Simulation summary

compound & space group & system & theory & remark & result \\
\hline
NdRbSe$_4$ & P4/nbm & - & r2SCAN+rVV10 shifted to the HSE06 gap & - & n(E ⊥ c) at 589 nm 3.05; c-axis refractive index at 589 nm 2.37 \\
ZnPd$_3$CuHf & R3m & using the HfMn$_3$CuZn cell parameters & DFT-r2SCAN & - & theoretical energy band gap 0.00 eV \\
CsAuCdSe2 & Cmme & - & WC & - & electron band mass 0.28 mₑ \\
Ti$_5$Te & Cmmm & under an applied pressure of 8 GPa & MACE-MPA-0 (machine-learned potential) & - & lowest optical-branch frequency at the BZ center (negative for an imaginary mode) 102.9 cm⁻¹ \\
MgRb$_2$H$_3$F & Immm & - & DFT-r2SCAN & - & electron band mass 0.57 mₑ \\
iron(II) oxide & C2/m & - & r2SCAN+U & - & m$_h$* along b 2.9 mₑ; hole eff. mass (14° from ab-plane normal) 17 mₑ \\
Ti3Ru2Ga & P4/mmm & on the lattice of Ti3Fe2Ga & DFT-r2SCAN & - & density of states within about 0.2 eV of the Fermi energy 0.382 states/eV per atom \\
K2ZnGeBr6 & R3 & - & r2SCAN+rVV10 & - & electron band mass 0.63 mₑ \\
tetragonal Pd$_4$S(001) on a rhombohedral Al$_2$O$_3$(11$\bar{2}$3) substrate & - & - & r2SCAN+rVV10 & this method failed a lab check: work of separation & work of separation 1.81 J/m2 \\
PuBr3·6H2O & P2/c & - & r2SCAN+rVV10 & - & splitting between the top valence band and the next same-spin band 0.00 eV; energy separation between the spin-up and spin-down valence-band maxima 2.29 eV \\
CsZn4P3 & P4/mmm & at 300 K & DFT-r2SCAN & - & phononic part of the thermal conductivity 2.1 W m-1 K-1; monoisotopic lattice thermal conductivity 2.1 W m-1 K-1; lattice thermal conductivity at a crystallite size of 100 nm 1.6 W m-1 K-1; lattice thermal diffusivity α$_L$ 1.1 mm²/s; volumetric specific heat at constant volume 1.81 MJ/(m³ K); heat-capacity-weighted anharmonic linewidth-to-frequency ratio in percent 5.1 \\
Ge$_5$Si$_7$ & P3m1 & - & DFT-HSE06 & - & theoretical energy band gap 1.01 eV \\